First-principles data

NbV2Al3 in C2/m
functional: DFT (PBEsol)
cell volume V (12 atoms): 176.7 Å³

Pd13Tl3 in P4/mmm, no. 123
functional: DFT (r2SCAN)
cell volume V: 257.9 Å³
number of formula units Z: 1

InGa3N4 in Pm, no. 6
functional: DFT (PBEsol)
cell volume V: 98.66 Å³
number of formula units Z: 1
volume per atom: 12.33 Å³

MnFeNi2 in I-4m2
functional: PET-OMat-S (machine-learned potential)
remark: not the ground state
cell volume V: 88.33 Å³
number of atoms in the cell: 8

In5Ga2SbN8 in P3m1
functional: DFT (PBEsol)
cell volume V (16 atoms): 236.6 Å³

HfSn3S6Se2 in R-3m
functional: PET-MAD-S 1.6 (machine-learned potential)
cell volume V (hexagonal axes, Z = 3): 879.6 Å³

Ta5N6 in P63/mcm, no. 193
functional: MACE-MPA-0 (machine-learned potential)
cell volume V (22 atoms): 246.4 Å³

Mg2AlGa3O8 in Cm, no. 8
functional: hybrid DFT (HSE06)
cell volume V: 256.0 Å³
number of formula units Z: 2

Mn3Co2 in I4/mmm, no. 139
functional: DFT (r2SCAN)
cell volume V (10 atoms): 121.1 Å³

In2AsSb in P3m1
functional: PBE+D3
cell volume V: 130.1 Å³
number of formula units Z: 1

Ba2MgS3 in P-3m1, no. 164
functional: DFT (PBEsol)
cell volume V (Z = 1): 159.2 Å³

La2Zn6SiGe in Amm2, no. 38
functional: hybrid DFT (HSE06)
cell volume V: 387.7 Å³
number of atoms in the cell: 20

Nb5Mo3 in P4/mmm, no. 123
functional: DFT (PBEsol)
cell volume V: 132.7 Å³
number of formula units Z: 1
volume per atom: 16.58 Å³

Cd5S2Se2Te in R3m, no. 160
functional: HISS
cell volume V (hexagonal axes): 846.6 Å³
number of atoms in the cell: 30
volume per atom: 28.22 Å³

SrAgO2 in Cmmm, no. 65
functional: SG4
cell volume V: 240.7 Å³
number of formula units Z: 4

LaCuW2O8 in P-1, no. 2
functional: hybrid DFT (HSE06)
cell volume V (24 atoms): 328.8 Å³